Calculated properties

compound & space group & method & remark & result \\
\hline
trigonal InScTe3 & No. 156 & optB86b-vdW & - & unit-cell volume 165.8 Å³; number of formula units Z 1; volume per atom 33.15 Å³ \\
hexagonal Cu6RhAl & No. 187 & DFT-r2SCAN & - & cell volume (Z = 1) 96.80 Å³ \\
rhombohedral Mn2K3I8 & No. 166 & r2SCAN+U+rVV10 & - & unit-cell volume (hexagonal axes) 1659 Å³; number of formula units Z 3 \\
HgZnF4 & I41/amd & DFT-PBE & - & cell volume V (24 atoms) 310.4 Å³; volume per atom 12.93 Å³ \\
orthorhombic In7Mg5Ba & No. 44 & DFT-r2SCAN & - & volume of the conventional unit cell (26 atoms) 659.9 Å³ \\
monoclinic CdBiO2Cl & No. 12 & r2SCAN+rVV10 & - & unit cell volume (20 atoms) 397.8 Å³ \\
monoclinic GeSe2 & No. 14 & SevenNet-0+D3(BJ) (machine-learned potential) & doubtful: it relaxed to a cell whose proportions differ from the given one's by over 8% & conventional cell volume (Z = 8) 639.6 Å³ \\
monoclinic C4H5N3O4S & No. 14 & r2SCAN+rVV10 & - & volume of the unit cell (68 atoms) 669.8 Å³ \\
LiSn2I5 & C2 & DFT-r2SCAN & - & cell volume V 641.7 Å³; number of formula units Z 2 \\
tetragonal Ti2Sr3O6 & No. 139 & DFT-r2SCAN & - & unit-cell volume 306.9 Å³; number of atoms in the cell 22 \\
Ta2W5 & R-3m & DFT-r2SCAN & - & unit cell volume (hexagonal axes, 21 atoms) 344.2 Å³ \\
monoclinic TaSi3C4 & No. 6 & rev-vdW-DF2 & - & unit cell volume 122.1 Å³; number of formula units Z 1 \\
Sc4ZrGa5 & P4/mmm & DFT-r2SCAN & - & cell volume (Z = 1) 185.8 Å³ \\
tetragonal BiIn2P & No. 99 & PET-MAD-S 1.6 (machine-learned potential) & doubtful: it relaxed to a cell whose proportions differ from the given one's by over 8% & unit-cell volume (Z = 1) 110.3 Å³; volume per atom 27.56 Å³ \\
rhombohedral RbClF6 & No. 148 & DFT-PBEsol & - & conventional cell volume (hexagonal axes, Z = 3) 377.5 Å³ \\
MgSc6N7 & R-3 & DFT-r2SCAN & - & volume of the unit cell (hexagonal axes) 473.8 Å³; number of formula units Z 3; volume per atom 11.28 Å³ \\